DFT results

When a silicon-site vacancy in Ca2GeSiN4 (I-4) is calculated with r2SCAN with HSE06 band edges, the unpaired electron number in the q = -3 state is 1 and the unpaired electron number in the q = -4 state is 0.00.
We ran r2SCAN with HSE06 band edges on a niobium-for-tin substitution in BiSnSbO6 (P-31c) and found that its unpaired electron number in the q = +1 state is 0.00, its unpaired electron number in the q = 0 state is 1 and its unpaired electron number in the q = -1 state is 0.00.
When a nitrogen-for-selenium substitution in HfSe3 (P21/m) (reduced coordinates (0.61, 0.25, 0.83), position 2e) is calculated with r2SCAN+rVV10 with HSE06 band edges, the unpaired electron number in the q = 0 state is 1 and the unpaired electron number in the q = -1 state is 0.00.
When Ga vacancy in Sc3Ga5O12 (Ia-3d) (site 24d at 0.38 0 0.25) is calculated with r2SCAN with HSE06 band edges, the unpaired electron number in the q = +3 state is 2, the unpaired electron number in the q = +2 state is 1, the unpaired electron number in the q = +1 state is 0.00 and the unpaired electron number in the q = -3 state is 0.00.
We ran r2SCAN with HSE06 band edges on a nitrogen-for-oxygen substitution in BaTeO3 (P21/m) (reduced coordinates (0.85, 0.25, 0.89), position 2e) (remark: further charges may be stable) and found that its unpaired electron number in the q = +3 state is 2, its unpaired electron number in the q = +1 state is 0.00, its unpaired electron number in the q = 0 state is 1 and its unpaired electron number in the q = -1 state is 0.00.
When a chromium-for-platinum substitution in PtIn6Ge2O9 (Fm-3m) is calculated with r2SCAN with HSE06 band edges, the unpaired electron number in the q = +1 state is 5, the unpaired electron number in the q = 0 state is 4 and the unpaired electron number in the q = -1 state is 3.
When Sn on In's site in Ba2InNbO6 (Fm-3m) is calculated with r2SCAN with HSE06 band edges, the unpaired electron number in the q = +1 state is 0.00, the unpaired electron number in the q = 0 state is 1 and the unpaired electron number in the q = -1 state is 0.00.
We ran r2SCAN+rVV10 with HSE06 band edges on magnesium on the tin site in chalcopyrite MgSnSb2 (remark: further charges may be stable) and found that its unpaired electron number in the q = -1 state is 1 and its unpaired electron number in the q = -2 state is 0.00.
We ran r2SCAN with HSE06 band edges on a strontium-site vacancy in Sr6ZrO8 (Fm-3m) and found that its unpaired electron number in the q = +1 state is 1, its unpaired electron number in the q = 0 state is 0.00, its unpaired electron number in the q = -1 state is 1 and its unpaired electron number in the q = -2 state is 0.00.
When a fluorine-site vacancy in AuOF (R-3) is calculated with r2SCAN with HSE06 band edges, the unpaired electron number in the q = +1 state is 0.00, the unpaired electron number in the q = 0 state is 1 and the unpaired electron number in the q = -1 state is 0.00.
We ran r2SCAN with HSE06 band edges on a sulfur-for-arsenic substitution in Ti2RhIrAs2 (Pm) (1b (0.12, 0.5, 0.88)) (remark: further charges may be stable) and found that its unpaired electron number in the q = +1 state is 0.00 and its unpaired electron number in the q = 0 state is 1.
We ran r2SCAN with HSE06 band edges on Zn on Bi's site in Bi6ZnO7(PO4)2 (C2) (site 4c at 0.03 0.54 0.74) and found that its unpaired electron number in the q = +2 state is 1, its unpaired electron number in the q = +1 state is 0.00 and its unpaired electron number in the q = -1 state is 0.00.
We ran r2SCAN with HSE06 band edges on Ti on Hf's site in Ba2HfTiO6 (P4mm) and found that its unpaired electron number in the q = +1 state is 1, its unpaired electron number in the q = 0 state is 0.00 and its unpaired electron number in the q = -1 state is 1.
We ran r2SCAN with HSE06 band edges on sulfur on the mercury site in HgZnS2 (Pmn21) (remark: further charges may be stable) and found that its unpaired electron number in the q = +2 state is 0.00, its unpaired electron number in the q = +1 state is 1, its unpaired electron number in the q = 0 state is 0.00 and its unpaired electron number in the q = -2 state is 0.00.
When mercury on the aluminum site in AgHg2AlS4 (I-42m) is calculated with r2SCAN with HSE06 band edges, the unpaired electron number in the q = +1 state is 0.00, the unpaired electron number in the q = 0 state is 1 and the unpaired electron number in the q = -1 state is 0.00.
We ran r2SCAN with HSE06 band edges on a magnesium-site vacancy in maricite-type AgMgVO4 (remark: further charges may be stable) and found that its unpaired electron number in the q = -1 state is 1 and its unpaired electron number in the q = -2 state is 0.00.